Calculated properties

According to DFT-r2SCAN, La2ZnSnO6 (space group R-3) has an E_hull of 38 meV per atom, a cohesive energy of the solid of 5.72 eV per atom, a mass density of 7.10 g cm⁻³ and a formation enthalpy with spin-orbit coupling of -2.755 eV per atom.